With r²SCAN, we obtain for Mg5PtZn4 intermetallic (P4/mmm) an elastic constant (C11) of 72.0 GPa, an elastic constant (C12) of 71.4 GPa, an elastic constant (C13) of 55.9 GPa, an elastic constant (C33) of 89.4 GPa, an elastic constant (C44) of 58.9 GPa and an elastic constant (C66) of 59.0 GPa.

With MACE-MPA-0 (machine-learned potential), we obtain for La2Pt2Al intermetallic (Immm) (on the lattice of La2Ni2Al) a lowest optical phonon at the zone centre (negative if imaginary) of 68.76 cm⁻¹.

With HSE, we obtain for an yttrium-for-antimony substitution (YSb) in antimonselite (antimony selenide) (site 4c at 0.03 0.25 0.17) a transition level above valence band (+2/0) of 0.35 eV and a transition level below conduction band (+2/0) of 1.09 eV.

With r²SCAN, we obtain for NiPdGe2 (nickel palladium germanide) (P21/m) a resistivity times mean free path along worst axis of 16.7 ×10⁻¹⁶ Ω m².

Calculations on Sr2AuCu (Fm-3m) with SevenNet-l3i5 (machine-learned potential) yield a lowest optical phonon at the zone centre (negative if imaginary) of 30.32 cm⁻¹.

Calculations on Ca10(O2)(PO4)6 (P-3) with r²SCAN yield a nearest neighbours (O–O) of 1.51 Å, a nearest neighbours (P–O) of 1.54 Å and a nearest neighbours (Ca–O) of 2.32 Å.

With r2SCAN+SOC, we obtain for electrons in ordered SrTe0.8S0.2 (I4/mmm) a highest power factor over relaxation time (300 K) of 9.4 ×10¹⁰ W/(m K² s), a highest power factor over relaxation time (600 K) of 26 ×10¹⁰ W/(m K² s) and a highest power factor over relaxation time (900 K) of 46 ×10¹⁰ W/(m K² s).

With HSE, we obtain for CaRbSbI6 (P312) (-0.75% biaxial strain in the (0001) plane) a lattice constant a of 7.904 Å, a lattice constant c of 8.257 Å, a density of 3.749 g/cm³, a mean distance to the nearest neighbour of 3.118 Å, a shortest distance from Rb to its first shell of neighbours of 3.731 Å and a longest distance from Rb to its first shell of neighbours of 3.731 Å.

With r2SCAN with HSE06 band edges, we obtain for a sulfur antisite on the zinc site (SZn) in ordered Cd0.75Zn0.25S (P-43m) (in the growth that favours it most) a formation energy with Fermi level in mid gap of 2.21 eV.

Calculations on Hf2CuC (hafnium copper carbide) (Cmcm) with r²SCAN yield a unscreened plasma energy of free electrons of 3.41 eV, a least unscreened plasma energy over polarisations of 3.04 eV, a lowest plasmon of 16.25 eV, a sunlight absorbed by an opaque piece of 48 %, a daylight through a 10 nm film of 31 % and a width of hyperbolic range of 0.00 eV.

Calculations on GaY4N5 (gallium yttrium nitride) (Imm2) with M06-SX yield a calculated band gap of 2.65 eV.

With r²SCAN, we obtain for La3Mg2Ag intermetallic (P4/mmm) a net magnetic moment of 0.04 μB/atom.

With r²SCAN, we obtain for Eu2LuS3 (P-3m1) a net magnetic moment of 0.00 μB/atom.

With HSE, we obtain for GaKPo2 (I4/mcm) a calculated least direct gap of 1.13 eV, a calculated band gap with spin-orbit coupling of 0.26 eV and a calculated least direct gap with spin-orbit coupling of 1.11 eV.

Calculations on Na2BeB2O5 (C2/c) with r²SCAN yield an electrons per atom (filled shells, B 2p) of 1.1, a band centre from the valence band top (filled shells, B 2p) of -4.12 eV, an electrons per atom (filled shells, O 2p) of 5.0 and a band centre from the valence band top (filled shells, O 2p) of -2.37 eV.

Calculations on the 121Sb Mössbauer spectrum of Tl3SbS4 (P-1) with r2SCAN+rVV10 yield an isomer shift against InSb (Sb) of 2.48 mm/s, a quadrupole coupling (Sb) of -1.58 mm/s, a field gradient Vzz (Sb) of 3.60 ×10²¹ V/m² and a field gradient's asymmetry (Sb) of 0.20.